First-principles data

AlWNbTi (space group F-43m), (110)-oriented surface, 6.7 Å film by DFT-LDA → vacuum work function 4.29 eV
NiMnSe2 (space group P-3m1), (10-10)-oriented surface, 6.3 Å film by r2SCAN meta-GGA → vacuum work function 5.35 eV
Ni3Ca2 (space group R-3m), (0001)-oriented surface by r2SCAN meta-GGA → vacuum work function 3.00 eV
Cu2LuO4 (space group C2/c), (11-1)-oriented surface, outermost layer O, subsurface O and 3 Cu by r2SCAN meta-GGA → vacuum work function 6.53 eV